Formula	Space group	System	Theory	Remark	Result
SnAuCu	I4/mmm	-	PBEsol+SOC	-	resistivity at 300 K (a) 9.4 μΩ cm; resistivity at 300 K (c) 18 μΩ cm
AlSb(001) covered by YIn	-	-	r2SCAN with HSE06 band edges	this method failed its lab check	electron barrier 0.69 eV; hole barrier 0.88 eV
Fe$_2$NbHf	P4/mmm	-	r2SCAN	-	states at the Fermi level per eV per atom of its element (Hf 5d) 0.47; states at the Fermi level per eV per atom of its element (Nb 4d) 0.80; states at the Fermi level per eV per atom of its element (Fe 3d) 0.53
a-P$_2$O$_5$ on 4H-SiC	-	-	r2SCAN with hybrid band edges	a learned potential made the glass; this method failed a lab check: barrier for electrons	electron barrier 5.32 eV
Al(100) on a K$_2$S(111) substrate, fit 2	-	-	r2SCAN+rVV10	-	shortest distance across 3.52 Å; interface dipole 1.16 eV
beta-nickel dihydroxide(01$\bar{1}$3) surface	-	terminated by H (out of NiH$_2$) over O, NiH (out of NiH$_2$) and O	r2SCAN+U+rVV10	-	moment within spheres of topmost atoms (Ni) 1.68 μB
AlCoTc	I4mm	-	r2SCAN	-	strain at the best match to Si(001) that keeps its symmetry 2.8 %; smallest cell that fits Si(001) within 2% 89 Å²; strain at the best simple match to Si(001) that keeps its symmetry 2.8 %; strain at the best simple match to Si(001) 2.8 %
Ga$_4$CdP$_4$S	R3m	oxygen-on-phosphorus substitution (O$_{\mathrm{P}}$), 3a position with (x, y, z) = (0, 0, 0.05)	r2SCAN with HSE06 band edges	-	zero phonon line (hole capture at charge 0) 1.28 eV; relaxation energy (hole capture at charge 0) 0.19 eV; mean phonon energy (hole capture at charge 0) 36 meV; lower bound on the Huang Rhys factor (hole capture at charge 0) 5.4; classical barrier to nonradiative capture (hole capture at charge 0) 1.52 eV; emission peak if radiative (hole capture at charge 0) 1.08 eV
Ga$_2$InAsPSb	Pmn2$_1$	superlattice with a 2 + 2 repeat	r2SCAN	-	energy of formation -0.32 eV per atom
C$_{10}$H$_{13}$NO$_4$	P$\bar{1}$	-	r2SCAN+rVV10	-	calculated least direct gap 3.86 eV
InTi$_3$	I4/mmm	-	r2SCAN	-	plasma frequency 2.20 eV; rms Fermi velocity 2.28 ×10⁵ m/s; resistivity times mean free path 26.6 ×10⁻¹⁶ Ω m²; lowest plasma frequency 1.48 eV; highest plasma frequency 2.48 eV; resistivity times mean free path along best axis 22.3 ×10⁻¹⁶ Ω m²
Y2ScSe3	Immm	-	r2SCAN	-	colour CIELAB (L*) 77; colour CIELAB (a*) -1; colour CIELAB (b*) 52; colour CIELAB (C*) 52
Mg5Pd3	P-62m	-	r2SCAN	-	permittivity at 633 nm (ε1) -8.1; permittivity at 633 nm (ε2) 10
ordered W$_{0.5}$Mo$_{0.5}$O$_3$	-	isolated sheet, +1.6% equibiaxial in-plane strain	HSE12s	doubtful	electron affinity 6.48 eV
amorphous Si81N19 at 2.513 g/cm³	-	-	r2SCAN+rVV10	a learned potential made the glass	harmonic heat capacity (500 K) 0.863 J/(g K); harmonic heat capacity (600 K) 0.895 J/(g K)
NbSrAsO$_6$	P312	-	r2SCAN shifted to the HSE06 gap	-	onset of direct absorption at 1 per μm 4.56 eV; calculated onset above band gap 0.54 eV; onset of direct absorption at 10 per μm 5.11 eV; direct absorption at 589 nm 0.00 per μm; efficiency of an ideal solar cell 0.5 μm thick by direct absorption 0.0 %